First-principles data

Al3CrO6 [#146], gap: HSE06, wavelength: 589, thickness: 500 by r2SCAN+U with independent particles and HSE06's gap, at 589 nm => refractive index at 589 nm, if that lies below the direct gap 1.85, birefringence at 589 nm, if that lies below the direct gap 0.011